Na2C2O4N8·3H2O [C2]
functional: r²SCAN
remark: signs depend on the cell's orientation
electrons' part of the Pockels coefficient (r41): 0.65 pm/V
electrons' part of the Pockels coefficient (r52): 0.48 pm/V
electrons' part of the Pockels coefficient (r61): -0.94 pm/V
electrons' part of the Pockels coefficient (r43): 0.11 pm/V
electrons' part of the Pockels coefficient (r22): 1.43 pm/V
electrons' part of the Pockels coefficient (r63): 0.58 pm/V

Ti2NdLiO6 [Pmc21]
functional: r²SCAN
remark: signs depend on the cell's orientation
electrons' part of the Pockels coefficient (r33): -3.02 pm/V
electrons' part of the Pockels coefficient (r51): -1.21 pm/V
electrons' part of the Pockels coefficient (r13): -1.14 pm/V
electrons' part of the Pockels coefficient (r23): -0.09 pm/V
electrons' part of the Pockels coefficient (r42): -0.10 pm/V

Zn2TeS [Cm]
functional: r²SCAN
remark: signs depend on the cell's orientation
electrons' part of the Pockels coefficient (r11): -2.58 pm/V
electrons' part of the Pockels coefficient (r23): 1.86 pm/V
electrons' part of the Pockels coefficient (r42): 1.89 pm/V
electrons' part of the Pockels coefficient (r53): 1.33 pm/V
electrons' part of the Pockels coefficient (r31): 1.35 pm/V
electrons' part of the Pockels coefficient (r51): -1.06 pm/V

WSrN3 [P1]
functional: r²SCAN
remark: signs depend on the cell's orientation
electrons' part of the Pockels coefficient (r11): -0.85 pm/V
electrons' part of the Pockels coefficient (r33): 3.16 pm/V
electrons' part of the Pockels coefficient (r13): 2.27 pm/V
electrons' part of the Pockels coefficient (r51): 2.97 pm/V
electrons' part of the Pockels coefficient (r32): 0.74 pm/V
electrons' part of the Pockels coefficient (r53): 2.48 pm/V

HgAsP [R3m]
functional: r2SCAN and r2SCAN+rVV10
remark: signs depend on the cell's orientation
electrons' part of the Pockels coefficient (r33): -1.40 pm/V
electrons' part of the Pockels coefficient (r51): -1.03 pm/V
electrons' part of the Pockels coefficient (r22): 1.23 pm/V
electrons' part of the Pockels coefficient (r13): -0.74 pm/V

Mo3La2O12 [P-421m]
functional: r²SCAN
remark: signs depend on the cell's orientation
electrons' part of the Pockels coefficient (r63): -0.79 pm/V
electrons' part of the Pockels coefficient (r41): -0.75 pm/V

Ti2SrO5 [C2]
functional: r²SCAN
remark: signs depend on the cell's orientation
electrons' part of the Pockels coefficient (r22): 1.83 pm/V
electrons' part of the Pockels coefficient (r43): 0.36 pm/V
electrons' part of the Pockels coefficient (r32): 0.40 pm/V
electrons' part of the Pockels coefficient (r12): 0.41 pm/V
electrons' part of the Pockels coefficient (r63): 0.01 pm/V
electrons' part of the Pockels coefficient (r61): 0.38 pm/V

ZnAl2Te2Se2 [P1]
functional: r2SCAN and r2SCAN+rVV10
remark: signs depend on the cell's orientation
electrons' part of the Pockels coefficient (r52): -2.39 pm/V
electrons' part of the Pockels coefficient (r41): -2.35 pm/V
electrons' part of the Pockels coefficient (r63): -2.43 pm/V
electrons' part of the Pockels coefficient (r22): -0.44 pm/V
electrons' part of the Pockels coefficient (r43): -0.42 pm/V
electrons' part of the Pockels coefficient (r53): -0.26 pm/V

Au2CaF12 [C2]
functional: r2SCAN and r2SCAN+rVV10
remark: signs depend on the cell's orientation
electrons' part of the Pockels coefficient (r61): -0.05 pm/V
electrons' part of the Pockels coefficient (r32): -0.04 pm/V
electrons' part of the Pockels coefficient (r43): -0.04 pm/V
electrons' part of the Pockels coefficient (r52): -0.03 pm/V
electrons' part of the Pockels coefficient (r22): 0.08 pm/V
electrons' part of the Pockels coefficient (r12): -0.05 pm/V

half-Heusler TiRhSb [F-43m]
functional: r²SCAN
remark: signs depend on the cell's orientation
electrons' part of the Pockels coefficient (r41): -0.18 pm/V

MgZnS2 [R3m]
functional: r²SCAN
remark: signs depend on the cell's orientation
electrons' part of the Pockels coefficient (r22): -0.98 pm/V
electrons' part of the Pockels coefficient (r33): 0.71 pm/V
electrons' part of the Pockels coefficient (r13): -0.49 pm/V
electrons' part of the Pockels coefficient (r51): -0.50 pm/V

AlAgLa2S5 [Cmc21]
functional: r²SCAN
remark: signs depend on the cell's orientation
electrons' part of the Pockels coefficient (r23): 0.71 pm/V
electrons' part of the Pockels coefficient (r42): 0.71 pm/V
electrons' part of the Pockels coefficient (r33): -0.01 pm/V
electrons' part of the Pockels coefficient (r13): -0.05 pm/V
electrons' part of the Pockels coefficient (r51): -0.05 pm/V